Calculated properties

| crystal | symmetry | case | functional | remark | result |
|---|---|---|---|---|---|
| triclinic Mo3ReS6Te2 | P1 | point defect Cl_S (site 6 of 6), site fraction 1/12 | r2SCAN+D3(BJ) | - | density of states within about 0.4 eV of the Fermi energy 0.212 states/eV per atom |
| amorphous In–Ga–Zn–Si–O (22.3 at.% In, 6.9 at.% Ga, 6.9 at.% Zn, 4.5 at.% Si and 59.5 at.% O) | - | - | r2SCAN+rVV10 | a learned potential made the glass; this method failed its lab check; its conductivities tend to be low | Allen-Feldman thermal conductivity at room temperature 0.729 W m-1 K-1; thermal diffusivity κ/(ρc) at room temperature 0.293 mm²/s |
| monoclinic BaSiS3 | C2/m | lattice fixed to that of BaSiSe3 | r2SCAN | - | effective mass of electrons 0.75 m_e |
| Sr3Ca3Zn2 | Pmmm | 1 + 1 superlattice | SevenNet-l3i5 (machine-learned potential) | - | Voigt–Reuss–Hill shear modulus 10.86 GPa; VRH Young's modulus 25.99 GPa; Poisson's ratio (Voigt–Reuss–Hill average) 0.197; longitudinal wave velocity of the polycrystalline aggregate 3.249 km/s; aggregate shear-wave velocity VS 1.996 km/s; elastic Debye temperature θD 193.2 K |
| tetragonal Ti4FeAu | P4/mmm | - | OFR2 | - | calculated band gap 0.00 eV |
| amorphous SiAsSe (atomic ratio Si:As:Se = 13:31:56) | - | - | r2SCAN | a learned potential made the glass | static dielectric constant 8.26 |
| orthorhombic Cu2HgSnTe2I2 | Pmma | - | r2SCAN | - | volume 31.4 Å3/atom |
| monoclinic RuAsTe | P2_1/c | - | r2SCAN | - | Ru rms displacement from equilibrium along a, ⟨u_a²⟩^(1/2), at 298 K 0.054 Å; √⟨u_b²⟩ of Ru at 298 K 0.053 Å; 298 K rms displacement ⟨u_c²⟩^(1/2) of ruthenium atoms 0.053 Å; As rms displacement from equilibrium along a, ⟨u_a²⟩^(1/2), at 298 K 0.062 Å; √⟨u_b²⟩ of As at 298 K 0.061 Å; 298 K rms displacement ⟨u_c²⟩^(1/2) of arsenic atoms 0.061 Å |
| rhombohedral MoS2 (0001) grown on Cu2HgSiTe4 (103) | - | - | r2SCAN+rVV10 with HSE06 band edges | - | valence-band offset (MoS2 minus Cu2HgSiTe4) -0.73 eV; conduction-band offset (MoS2 minus Cu2HgSiTe4) -0.02 eV |
| monoclinic Sr6Pb12(OH)4S15I2 | C2/m | - | vdW-DF3-opt2 | - | net magnetization 0.00 Bohr magnetons per atom |
| orthorhombic Ru3P4 | Pbam | - | r2SCAN+rVV10 | - | ΔHf -0.52 eV/atom |
| Ba5SSe4 | Immm | +2.4% uniaxial strain along [010], other dimensions held | r2SCAN | - | average nearest-neighbor distance ⟨dNN⟩ 3.287 Å; shortest bond length from S to its first coordination sphere 3.242 Å; maximum distance from S to its first-shell neighbors 3.383 Å |